DFT results

La4Ni2C5 (Pmm2, No. 25); r²SCAN; mean Bader charge (La): 1.54 e; mean Bader charge (Ni): -0.19 e; mean Bader charge (C): -1.15 e
La8NSe4S3 (R-3m); r2SCAN+rVV10; mean Bader charge (La): 1.55 e; mean Bader charge (N): -1.92 e; mean Bader charge (Se): -1.44 e; mean Bader charge (S): -1.58 e
K2CePuO4 (P2/m, No. 10); r2SCAN+U; mean Bader charge (K): 0.80 e; mean Bader charge (Ce): 2.01 e; mean Bader charge (Pu): 2.01 e; mean Bader charge (O): -1.41 e
Mg2PtZn (Pmmn); r²SCAN; mean Bader charge (Mg): 1.58 e; mean Bader charge (Pt): -2.66 e; mean Bader charge (Zn): -0.49 e